{"formula": "C8H16Au2N8Ni", "sg": "C2/m", "xc": "r2SCAN+rVV10", "unit cell volume (70 atoms) [Å³]": 710.5, "volume per atom [Å³]": 10.15}
{"formula": "Ba₃GaAlGe₂", "sg": "Imm2, #44", "xc": "r2SCAN meta-GGA", "unit cell volume (Z = 2) [Å³]": 442.8}
{"formula": "YMnIn", "sg": "C2/m, #12", "xc": "PET-OMat-S (machine-learned potential)", "unit cell volume (12 atoms) [Å³]": 257.7, "volume per atom [Å³]": 21.47}
{"formula": "CGe2Si5", "sg": "R3m", "xc": "GGA-PBE", "volume of the conventional unit cell (hexagonal axes, Z = 3) [Å³]": 447.0}
{"formula": "MgIrLi2", "sg": "I4/mmm", "xc": "HSE06 hybrid DFT", "unit cell volume [Å³]": 116.0, "number of formula units Z": 2}
{"formula": "Fe₃CoRh₄As₈", "sg": "Cm, #8", "xc": "PET-OMat-S (machine-learned potential)", "unit cell volume (32 atoms) [Å³]": 471.4, "volume per atom [Å³]": 14.73}
{"formula": "Cu₃Fe", "sg": "Fm-3m, #225", "xc": "AM05", "volume of the conventional unit cell [Å³]": 183.0, "number of formula units Z": 4}
{"formula": "MgHgGeSe₄", "sg": "C2, #5", "xc": "GGA-PBE", "unit cell volume (14 atoms) [Å³]": 386.0}
{"formula": "Ca₃Ag₃Zn₈", "sg": "Immm, #71", "xc": "r2SCAN+rVV10", "volume of the conventional unit cell (28 atoms) [Å³]": 519.1}
{"formula": "Ag2S", "sg": "P212121", "xc": "r2SCAN meta-GGA", "unit cell volume (Z = 4) [Å³]": 219.4, "volume per atom [Å³]": 18.28}
{"formula": "Zr₃VC₄", "sg": "Cmmm, #65", "xc": "GGA-PBEsol", "volume of the unit cell [Å³]": 187.3, "number of formula units Z": 2}
{"formula": "BiAlO₃", "sg": "R3m, #160", "xc": "r2SCAN meta-GGA", "volume of the conventional unit cell (hexagonal axes) [Å³]": 168.3, "number of atoms in the cell": 15, "volume per atom [Å³]": 11.22}
{"formula": "Cd₂In₂O₅", "sg": "R3m, #160", "xc": "MACE-MPA-0 (machine-learned potential)", "volume of the conventional unit cell (hexagonal axes, Z = 3) [Å³]": 414.2}
{"formula": "KCNSe", "sg": "P21/c", "xc": "r2SCAN+D3(BJ)-ATM", "unit cell volume [Å³]": 384.5, "number of formula units Z": 4}
{"formula": "Mo₃AlNi₂", "sg": "P3m1, #156", "xc": "PET-OMat-S (machine-learned potential)", "volume of the conventional unit cell [Å³]": 84.92, "number of atoms in the cell": 6}
{"formula": "SnSb", "sg": "P6₃/mmc, #194", "xc": "rSCAN", "volume of the conventional unit cell (4 atoms) [Å³]": 117.1, "volume per atom [Å³]": 29.29}